First-principles data

1. HfIn3 [Fmmm]: DFT-HSE06 unit cell volume 354.3 Å³, number of atoms in the cell 16, volume per atom 22.14 Å³
2. NaCl-type tin monoselenide: DFT-PBEsol unit cell volume 210.8 Å³, number of atoms in the cell 8
3. CaCu2O3 [Cmmm]: MACE-MPA-0 (machine-learned potential) unit cell volume 146.5 Å³, number of formula units Z 2, volume per atom 12.21 Å³
4. USeBr [#2]: r2SCAN+rVV10 unit cell volume 363.8 Å³, number of formula units Z 4
5. 2H-VS2 [P63/mmc]: r2SCAN+D3(BJ) unit cell volume (6 atoms) 104.8 Å³, volume per atom 17.46 Å³
6. Bi5SbSe2Te7 [#8]: HSE06+D3 unit cell volume (30 atoms) 986.2 Å³, volume per atom 32.87 Å³
7. CdZnP2O7 [#5]: DFT-PBE unit cell volume 262.8 Å³, number of atoms in the cell 22
8. HfSc2PbO6 [#146]: DFT-r2SCAN unit cell volume (hexagonal axes, 30 atoms) 390.6 Å³
9. BiNiPbF [#129]: PET-OMAD-S (machine-learned potential) unit cell volume 160.7 Å³, number of formula units Z 2
10. Zn2TiO4 (zinc orthotitanate) [#62]: DFT-r2SCAN unit cell volume (28 atoms) 379.4 Å³
11. ZrS2 (zirconium disulfide) [#225]: MS-PBEl unit cell volume 247.3 Å³, number of formula units Z 4, volume per atom 20.61 Å³
12. MnNdGe3 [#8]: DFT-r2SCAN unit cell volume (20 atoms) 390.4 Å³, volume per atom 19.52 Å³
13. KScS2 [P63/mmc]: DFT-r2SCAN unit cell volume (Z = 2) 184.0 Å³
14. SnIn4Mg4 [#139]: DFT-r2SCAN unit cell volume 418.7 Å³, number of atoms in the cell 18
15. ZnGeN2 (zinc germanium nitride) [#14]: PET-MAD-S 1.6+D3(BJ) (machine-learned potential) unit cell volume (Z = 4) 189.2 Å³
16. half-Heusler titanium nickel tin: DFT-PBE unit cell volume (12 atoms) 209.8 Å³
17. Si8C6SnGe [#6]: DFT-r2SCAN unit cell volume 203.8 Å³, number of formula units Z 1
18. zinc-blende aluminum phosphide [#216]: DFT (LDA) unit cell volume (Z = 4) 160.0 Å³
19. ordered Cs0.5Li0.5GaSCl2 [#144]: DFT-HSE06 unit cell volume (30 atoms) 845.1 Å³
20. Ga2PdRh3 [#10]: DFT-HSE06 unit cell volume (Z = 1) 82.74 Å³
21. Ti4CSb2 [#139]: r2SCAN+SOC unit cell volume (Z = 2) 242.2 Å³
22. SnTi4N2O [#187]: DFT-r2SCAN unit cell volume (Z = 1) 96.12 Å³
23. CuAuRb2Se2 [#12]: SevenNet-0 (machine-learned potential) unit cell volume 418.3 Å³, number of atoms in the cell 12
24. Sn2BF7 [#14]: r2SCAN+rVV10 unit cell volume 588.4 Å³, number of formula units Z 4